Simulation summary

crystal	experiment	theory	remark	result
hexagonal cadmium sulfide (10$\bar{1}$0) covered by trigonal lanthanum oxide (01$\bar{1}$1)	-	r2SCAN+rVV10	-	separation work 0.739 J/m^2; shortest nearest-neighbour distance across the interface 2.18 Å; dipole potential step across the interface -1.46 eV
ruthenium (0001)–magnesium gallate (001) interface	-	r2SCAN+rVV10	this method failed a lab check: a work of adhesion's change between two substrates	ideal work of separation (W$_{sep}$) 1.31 J/m^2; work of adhesion (capped at twice the metal surface energy) 1.31 J/m^2; contact angle 127 deg
orthorhombic hafnium digermanide (010) covered by cubic calcium (110), fit 2	-	r2SCAN+rVV10	-	separation work 2.37 J/m^2; shortest nearest-neighbour distance across the interface 2.98 Å; Φ(Ca) − Φ(HfGe$_2$) -2.23 eV
tetragonal praseodymium oxytelluride (101) covered by tetragonal tin dioxide (110)	-	r2SCAN+rVV10	-	separation work 1.06 J/m^2; shortest nearest-neighbour distance across the interface 2.41 Å; dipole potential step across the interface 2.18 eV
tetragonal Hf$_5$Te$_4$ (110) covered by hexagonal Ti$_2$AlC (0001)	-	r2SCAN+rVV10	-	separation work 2.40 J/m^2; shortest nearest-neighbour distance across the interface 2.64 Å; Φ(Ti$_2$AlC) − Φ(Hf$_5$Te$_4$) 1.29 eV
Im-3m Li(100) on F-43m AlP(100)	-	r2SCAN+rVV10	this method failed a lab check: work of separation	separation work 2.03 J/m^2
hexagonal ruthenium (0001) covered by cubic BaMoO$_3$ (111)	-	r2SCAN+rVV10	-	separation work 3.60 J/m^2; shortest nearest-neighbour distance across the interface 2.28 Å; Φ(BaMoO$_3$) − Φ(Ru) -1.06 eV
monoclinic PbTi$_3$O$_7$ (001) covered by monoclinic magnesium metagermanate (11$\bar{1}$)	-	r2SCAN+rVV10	-	separation work 1.33 J/m^2; shortest nearest-neighbour distance across the interface 1.77 Å; dipole potential step across the interface -0.0733 eV
cubic niobium-germanium (100) covered by cubic hafnium nitride (100)	-	r2SCAN+rVV10	-	separation work 2.74 J/m^2; shortest nearest-neighbour distance across the interface 2.13 Å; Φ(HfN) − Φ(Nb$_3$Ge) -1.47 eV
cubic copper tantalum sulfide (110) covered by cubic cobalt disilicide (110)	-	r2SCAN+rVV10	this method failed a lab check: work of separation	separation work 1.20 J/m^2
cubic praseodymium(III) oxide (110) covered by cubic thorium monotelluride (110)	-	r2SCAN+rVV10	this method failed a lab check: work of separation	separation work 1.99 J/m^2
trigonal SrMg$_2$Sb$_2$ (0001) covered by cubic aluminum arsenide (110)	-	r2SCAN+rVV10	-	separation work 0.77 J/m^2; shortest nearest-neighbour distance across the interface 2.54 Å; dipole potential step across the interface 1.09 eV
Fddd TiSi2(001) on Pnma Sb2Se3(100)	-	r2SCAN+rVV10	this method failed a lab check: work of separation	separation work 1.07 J/m^2
Pt(111) on MgO(001) (rock salt structure)	Pt on MgO: work of adhesion = 1.51 J/m² ((100) face, solid metal particles, ultrahigh vacuum, GISAXS particle shape)	r2SCAN+rVV10	this method failed a lab check: a work of adhesion's change between two substrates	ideal work of separation (W$_{sep}$) 1.02 J/m^2; work of adhesion (capped at twice the metal surface energy) 1.02 J/m^2; contact angle 121 deg
nickel (001)–scandium phosphate (100) interface	-	r2SCAN+rVV10	this method failed a lab check: a work of adhesion's change between two substrates	ideal work of separation (W$_{sep}$) 0.990 J/m^2; work of adhesion (capped at twice the metal surface energy) 0.995 J/m^2; contact angle 131 deg
cubic LaNi$_2$ (100) covered by tetragonal titanium trialuminide (112)	-	r2SCAN+rVV10	-	separation work 3.04 J/m^2; shortest nearest-neighbour distance across the interface 2.31 Å; Φ(TiAl$_3$) − Φ(LaNi$_2$) 0.805 eV
hexagonal beryllium oxide (10$\bar{1}$0) covered by cubic potassium fluoride (100)	-	r2SCAN+rVV10	-	separation work 0.568 J/m^2; shortest nearest-neighbour distance across the interface 1.61 Å; dipole potential step across the interface -2.50 eV
orthorhombic neodymium orthoborate (011) covered by orthorhombic chromium tetraboride (001)	-	r2SCAN+rVV10	this method failed a lab check: work of separation	separation work 1.02 J/m^2
triclinic CaGe$_2$O$_5$ (100) covered by tetragonal iridium oxide (100)	-	r2SCAN+rVV10	this method failed a lab check: work of separation	separation work 1.60 J/m^2
orthorhombic AlGaN$_2$ (010) [wurtzite (10-10)] covered by orthorhombic Cu$_3$Al (001)	-	r2SCAN+rVV10	this method failed a lab check: work of separation	separation work 2.18 J/m^2
palladium (001)–Sr-terminated strontium hafnate (010) interface	-	r2SCAN+rVV10	this method failed a lab check: a work of adhesion's change between two substrates	ideal work of separation (W$_{sep}$) 1.23 J/m^2; work of adhesion (capped at twice the metal surface energy) 1.23 J/m^2; contact angle 115 deg
orthorhombic BaPd (010) covered by tetragonal Hf$_2$Ge (211)	-	r2SCAN+rVV10	-	separation work 1.43 J/m^2; shortest nearest-neighbour distance across the interface 2.60 Å; Φ(Hf$_2$Ge) − Φ(BaPd) 2.08 eV
copper (001)–rutile-structured silica (110) interface	Cu on SiO2: work of adhesion = 0.474 J/m² (1423 K, liquid metal, no Ti added, contact angle)	r2SCAN+rVV10	this method failed a lab check: a work of adhesion's change between two substrates	ideal work of separation (W$_{sep}$) 1.07 J/m^2; work of adhesion (capped at twice the metal surface energy) 1.07 J/m^2; contact angle 118 deg
cubic indium phosphide (110) covered by tetragonal barium tungstate (001), fit 2	-	r2SCAN+rVV10	-	separation work 0.563 J/m^2; shortest nearest-neighbour distance across the interface 2.31 Å; dipole potential step across the interface -0.821 eV
P42/nmc ZrO2(001) on F-43m BeSe(100), fit 2	-	r2SCAN+rVV10	-	separation work 2.05 J/m^2; shortest nearest-neighbour distance across the interface 1.62 Å; dipole potential step across the interface -0.875 eV
trigonal gallium arsenate (0001) covered by orthorhombic disilicon dinitride oxide (010)	-	r2SCAN+rVV10	-	separation work 2.47 J/m^2; shortest nearest-neighbour distance across the interface 1.66 Å; dipole potential step across the interface 0.35 eV
bilayer Hf$_2$PTe$_2$	-	r2SCAN+rVV10	this method failed a lab check: work of separation	interfacial work of separation 0.349 J/m^2
C2/m As2Te3(201) on P-4m2 AlInAs2(100) [zincblende (110)]	-	r2SCAN+rVV10	-	separation work 0.320 J/m^2; shortest nearest-neighbour distance across the interface 2.61 Å; dipole potential step across the interface -0.391 eV
P-3m1 CaI2(0001) on I4/mmm La2O2Te(101)	-	r2SCAN+rVV10	-	separation work 0.234 J/m^2; shortest nearest-neighbour distance across the interface 3.53 Å; dipole potential step across the interface 0.191 eV
F-43m YPtSb(100) on Fm-3m PbS(100)	-	r2SCAN+rVV10	-	separation work 0.87 J/m^2; shortest nearest-neighbour distance across the interface 2.47 Å
cubic indium phosphide (110) covered by tetragonal magnesium fluoride (110)	-	r2SCAN+rVV10	-	separation work 0.31 J/m^2; shortest nearest-neighbour distance across the interface 2.37 Å; dipole potential step across the interface 0.00 eV
cubic gallium phosphide (110) covered by tetragonal zinc silicon arsenide (110)	-	r2SCAN+rVV10	-	separation work 1.92 J/m^2; smallest atom-to-atom distance between the two slabs 2.28 Å; potential energy step across the interfacial dipole layer -0.05 eV